DFT results

Within CHGNet 0.3.0 (machine-learned potential), CoNi2O3 (space group P-3m1) is found to have a volume of the unit cell (6 atoms) of 57.25 Å³.
C11H15BF2 (space group P-1) was studied in r2SCAN+rVV10, where its unit cell volume equals 472.7 Å³ and its number of atoms in the cell equals 58.
La3RhPt2Sn3 (space group P-62m) was studied in r²SCAN, where its unit-cell volume (Z = 1) equals 212.5 Å³ and its volume per atom equals 23.62 Å³.
Within r²SCAN, Bi4HgW3O16 (space group Cc) is found to have a volume of the conventional unit cell of 1352 Å³ and a number of atoms in the cell of 96.
Within PBE+D3(BJ), Bi2O2Se (space group R-3m) is found to have a cell volume (hexagonal axes) of 303.0 Å³, a number of atoms in the cell of 15 and a volume per atom of 20.20 Å³.
Li2AgAl3Te6 (space group P31m) was studied in HSE, where its unit cell volume (12 atoms) equals 318.6 Å³.
Within r²SCAN, ScReN3 (space group Cmcm) is found to have a unit-cell volume of 204.4 Å³ and a number of formula units Z of 4.
Zr3C2N (space group P-3m1) was studied in GGA-PBEsol, where its unit cell volume (Z = 1) equals 74.67 Å³.
Ca5Sn3H (space group I4/mcm) was studied in r²SCAN, where its unit cell volume equals 996.8 Å³ and its number of atoms in the cell equals 36.
Within r²SCAN, La3InSiTe7 (space group P63) is found to have a volume of the conventional unit cell of 789.8 Å³ and a number of formula units Z of 2.
SnCd3S4 (space group I-42m) was studied in HSE, where its unit-cell volume (Z = 2) equals 440.3 Å³ and its volume per atom equals 27.52 Å³.
Y3Ag4Sn2Si2 (space group Immm) was studied in r²SCAN, where its volume of the unit cell equals 467.7 Å³ and its number of formula units Z equals 2.